{"formula": "MnCu2Be", "sg": "P4/mmm", "xc": "r²SCAN", "magnetic moment [μB per formula unit]": 0.00}
{"formula": "NiRuCuAl", "sg": "F-43m", "xc": "PBEsol", "remark": "another spin order may be lower", "net magnetic moment [μB per formula unit]": 0.95}
{"formula": "NaGaZrO4", "sg": "Pmc21", "xc": "r²SCAN", "magnetic moment [μB/formula unit]": 0.00}
{"formula": "Ti2WO6", "sg": "P2/m", "xc": "r²SCAN+U", "total magnetic moment per formula unit [μB]": 0.00}
{"formula": "Mo7C2", "sg": "Cmc21", "xc": "r²SCAN", "magnetic moment [μB/formula unit]": 0.00}
{"formula": "K3Cu2O4", "sg": "Cmcm", "xc": "r²SCAN", "net moment [μB/formula unit]": 0.00}
{"formula": "CaPrCrO4", "sg": "Cmc21", "xc": "r²SCAN+U", "remark": "4f moments left out", "net magnetic moment [μB/formula unit]": 0.00}
{"formula": "CoNi3Si8", "sg": "P4/mmm", "xc": "r²SCAN", "net moment per formula unit [μB]": 0.00}
{"formula": "K2CrRhF6", "sg": "Fm-3m", "xc": "r²SCAN+U", "magnetic moment [μB/formula unit]": 5.0}
{"formula": "O3-type Na3BiNi2O6", "xc": "r²SCAN", "total magnetic moment [μB/formula unit]": 0.00}
{"formula": "MnNb3O6", "sg": "C2/m", "xc": "r²SCAN+U", "magnetic moment per formula unit [μB]": 0.00}
{"formula": "MgTeO3", "sg": "P-31m", "xc": "PBE", "magnetic moment per formula unit [μB]": 0.00}